Compound, Method, Remark, n-SBH [eV], p-SBH [eV]
Zn(10-10) contact to 1L-InSe, r2SCAN+rVV10 with HSE06 band edges, "this method failed a lab check: a barrier's change between two contacts, against spectra", 0.213, 2.20
Pt5Se4(001)/Te3SeO8(001) interface, r2SCAN+rVV10 with HSE06 band edges, this method failed a lab check: a barrier's change between two metals on one substrate, 1.88, 2.04
ScPt(110)/RuGe(110) interface, r2SCAN+rVV10 with HSE06 band edges, this method failed a lab check: a barrier's change between two metals on one substrate, 0.36, 0.19
monolayer h-BN on Ti(0001), r2SCAN+rVV10 with HSE06 band edges, -, 1.80, 3.821